Crystal, Symmetry, Functional, Result
Y6PSe3S2, C2/m, r²SCAN, interband ε2 at 3 eV 2.2; interband ε2 at 5 eV 6.8
D022 TiAl3, -, r²SCAN, interband ε2 at 3 eV 22; interband ε2 at 5 eV 21
TiTa3Co2, No. 42, r²SCAN, interband ε2 at 3 eV 21; interband ε2 at 5 eV 12
Hf5Si3N, No. 193, r²SCAN, interband ε2 at 0.5 eV 46; interband ε2 at 0.75 eV 34; interband ε2 at 1 eV 27; interband ε2 at 1.25 eV 21; interband ε2 at 1.5 eV 18; interband ε2 at 2 eV 18
VAlB4, P6/mmm, r²SCAN, interband ε2 at 3 eV 12; interband ε2 at 5 eV 7.5
Pt2Zn3In2, No. 194, r²SCAN, interband ε2 at 0.5 eV 73; interband ε2 at 0.75 eV 56; interband ε2 at 1 eV 40; interband ε2 at 1.25 eV 25; interband ε2 at 1.5 eV 19; interband ε2 at 2 eV 8.3
Y3RhB7, No. 63, r²SCAN, interband ε2 at 0.5 eV 32; interband ε2 at 0.75 eV 31; interband ε2 at 1 eV 22; interband ε2 at 1.25 eV 18; interband ε2 at 1.5 eV 11; interband ε2 at 2 eV 13
Sr2PdGa3, No. 25, r²SCAN, interband ε2 at 3 eV 7.8; interband ε2 at 5 eV 4.8
CaPtCd, No. 62, r²SCAN, interband ε2 at 3 eV 9.5; interband ε2 at 5 eV 3.6
AgZn15, No. 187, r²SCAN, interband ε2 at 0.5 eV 108; interband ε2 at 0.75 eV 34; interband ε2 at 1 eV 16; interband ε2 at 1.25 eV 22; interband ε2 at 1.5 eV 54; interband ε2 at 2 eV 48
Ca3Mg4Cu2, C2/m, r²SCAN, interband ε2 at 3 eV 3.8; interband ε2 at 5 eV 2.5
CaMgPdGa2, No. 44, r²SCAN, interband ε2 at 0.5 eV 54; interband ε2 at 0.75 eV 25; interband ε2 at 1 eV 20; interband ε2 at 1.25 eV 22; interband ε2 at 1.5 eV 24; interband ε2 at 2 eV 14
RuRh2Al8, No. 71, r²SCAN, interband ε2 at 3 eV 19; interband ε2 at 5 eV 15
CaAuZnSi2, No. 119, r²SCAN, interband ε2 at 0.5 eV 14; interband ε2 at 0.75 eV 9.6; interband ε2 at 1 eV 11; interband ε2 at 1.25 eV 10; interband ε2 at 1.5 eV 17; interband ε2 at 2 eV 15
ScRhPtIn, No. 119, r²SCAN, interband ε2 at 3 eV 12; interband ε2 at 5 eV 11
Sc4TiCo5, No. 123, r²SCAN, interband ε2 at 3 eV 19; interband ε2 at 5 eV 9.8